First-principles data

When Al (#189) is calculated with r2SCAN meta-GGA, the average partial charge on aluminum by Bader partitioning is 0.00 e.
When La$_3$Se$_2$S (#164) is calculated with r2SCAN+rVV10, the average partial charge on lanthanum by Bader partitioning is 1.55 e, the average partial charge on selenium by Bader partitioning is -1.52 e and the average partial charge on sulfur by Bader partitioning is -1.60 e.
We ran r2SCAN meta-GGA on CaFeZr$_2$N$_4$ (#63) and found that its average partial charge on calcium by Bader partitioning is 1.50 e, its average partial charge on iron by Bader partitioning is 1.08 e, its average partial charge on zirconium by Bader partitioning is 2.21 e and its average partial charge on nitrogen by Bader partitioning is -1.75 e.
We ran r2SCAN+U on In$_3$CrF$_6$ (#128) and found that its average partial charge on indium by Bader partitioning is 0.94 e, its average partial charge on chromium by Bader partitioning is 2.03 e and its average partial charge on fluorine by Bader partitioning is -0.81 e.
When Mn$_{23}$C$_6$ (#225) is calculated with r2SCAN meta-GGA, the average partial charge on manganese by Bader partitioning is 0.38 e and the average partial charge on carbon by Bader partitioning is -1.47 e.
We ran r2SCAN meta-GGA on Ta$_6$Mo$_5$Sn (#71) and found that its average partial charge on tantalum by Bader partitioning is 0.59 e, its average partial charge on molybdenum by Bader partitioning is -0.56 e and its average partial charge on tin by Bader partitioning is -0.71 e.
We ran r2SCAN meta-GGA on AgNbS$_2$ (#194) and found that its average partial charge on silver by Bader partitioning is 0.32 e, its average partial charge on niobium by Bader partitioning is 1.54 e and its average partial charge on sulfur by Bader partitioning is -0.93 e.
We ran r2SCAN+rVV10 on C$_{18}$H$_{18}$Cu$_3$N$_{18}$Na$_2$O$_6$ (#2) and found that its average partial charge on sodium by Bader partitioning is 0.90 e, its average partial charge on copper by Bader partitioning is 1.14 e, its average partial charge on carbon by Bader partitioning is 0.27 e, its average partial charge on oxygen by Bader partitioning is -1.20 e, its average partial charge on nitrogen by Bader partitioning is -0.22 e and its average partial charge on hydrogen by Bader partitioning is 0.06 e.
When Ti$_2$WCo (#123) is calculated with r2SCAN meta-GGA, the average partial charge on titanium by Bader partitioning is 1.23 e, the average partial charge on tungsten by Bader partitioning is -1.25 e and the average partial charge on cobalt by Bader partitioning is -1.22 e.
We ran r2SCAN+rVV10 on Cd$_2$SnBr$_6$ (#12) and found that its average partial charge on cadmium by Bader partitioning is 1.08 e, its average partial charge on tin by Bader partitioning is 1.17 e and its average partial charge on bromine by Bader partitioning is -0.56 e.
We ran r2SCAN meta-GGA on Mg$_4$Rh$_2$Ag (#166) and found that its average partial charge on magnesium by Bader partitioning is 1.51 e, its average partial charge on rhodium by Bader partitioning is -2.56 e and its average partial charge on silver by Bader partitioning is -0.92 e.
When MnSnVSe$_3$ (#63) is calculated with r2SCAN meta-GGA, the average partial charge on manganese by Bader partitioning is 0.95 e, the average partial charge on tin by Bader partitioning is 0.50 e, the average partial charge on vanadium by Bader partitioning is 1.34 e and the average partial charge on selenium by Bader partitioning is -0.93 e.
We ran r2SCAN meta-GGA on LiCdPaS$_4$ (#74) and found that its average partial charge on lithium by Bader partitioning is 0.90 e, its average partial charge on cadmium by Bader partitioning is 1.02 e, its average partial charge on protactinium by Bader partitioning is 2.38 e and its average partial charge on sulfur by Bader partitioning is -1.07 e.
We ran r2SCAN meta-GGA on Y$_2$Rh$_3$PtGe$_4$ (#115) and found that its average partial charge on yttrium by Bader partitioning is 1.79 e, its average partial charge on rhodium by Bader partitioning is -0.96 e, its average partial charge on platinum by Bader partitioning is -1.00 e and its average partial charge on germanium by Bader partitioning is 0.07 e.
We ran r2SCAN meta-GGA on Pt$_5$Zn$_2$Ga (#55) and found that its average partial charge on platinum by Bader partitioning is -0.48 e, its average partial charge on zinc by Bader partitioning is 0.76 e and its average partial charge on gallium by Bader partitioning is 0.89 e.
We ran r2SCAN meta-GGA on YRhAl$_3$ (#62) and found that its average partial charge on yttrium by Bader partitioning is 1.56 e, its average partial charge on rhodium by Bader partitioning is -4.31 e and its average partial charge on aluminum by Bader partitioning is 0.92 e.